Calculations on Ti2BiSb3 (Fmm2) with r²SCAN+rVV10 yield a cell volume V (Z = 4) of 529.1 Å³ and a volume per atom of 22.05 Å³. With r²SCAN+rVV10, we obtain for NH3OF4 (P1) a conventional cell volume (9 atoms) of 93.42 Å³.